Formula & Space group & Method & Result \\
\hline
UNb3O10 & Fddd & r2SCAN+U & electron DOS mass mde 1.7 mₑ; electron effective density of states (Nc) at 300 K 5.7e+19 cm^-3; energy distance to the next-lowest conduction band with the same spin orientation 0.18 eV; separation between Ec↑ and Ec↓ 0.01 eV; density of states effective mass of holes 17 mₑ; effective DOS Nv (T = 300 K) 1.8e+21 cm^-3 \\
orthorhombic Na2Fe(PO4)F & Pbcn, orthorhombic & r2SCAN+U & electron DOS mass mde 1.8 mₑ; electron effective density of states (Nc) at 300 K 5.8e+19 cm^-3; energy distance to the next-lowest conduction band with the same spin orientation 0.00 eV; separation between Ec↑ and Ec↓ 0.15 eV; hole effective mass 20 mₑ; density of states effective mass of holes 10 mₑ \\
RbCrSnS4 & Pm & r2SCAN+rVV10 & electron DOS mass mde 0.98 mₑ; electron effective density of states (Nc) at 300 K 2.4e+19 cm^-3; energy distance to the next-lowest conduction band with the same spin orientation 0.00 eV; hole effective mass 1.3 mₑ; density of states effective mass of holes 3.4 mₑ; effective DOS Nv (T = 300 K) 1.6e+20 cm^-3 \\
monoclinic silicon pyrophosphate & P2_1/c, monoclinic & r2SCAN & electron DOS mass mde 0.50 mₑ; electron effective density of states (Nc) at 300 K 8.9e+18 cm^-3; energy separation to the next conduction band 2.17 eV; hole effective mass 2.5 mₑ; density of states effective mass of holes 3.6 mₑ; effective DOS Nv (T = 300 K) 1.7e+20 cm^-3 \\